Computed values

monoclinic HfO2, point defect Mo_i by r²SCAN with HSE06 band edges (remark: further charges may be stable) -> charge-state transition level (+2/+3) referenced to the VBM 2.69 eV, charge-state transition level (+2/+3) under the CBM 3.00 eV, charge-state transition level (+1/+2) referenced to the VBM 3.40 eV, charge-state transition level (+1/+2) under the CBM 2.29 eV, charge-state transition level (0/+1) referenced to the VBM 4.25 eV, charge-state transition level (0/+1) under the CBM 1.43 eV
delafossite CuInO2 (R-3m), sheared by +1.2% between the [0001] and [1-100] axes by PBEsol -> lowest optical phonon frequency at Γ (imaginary shown as negative) 125.0 cm⁻¹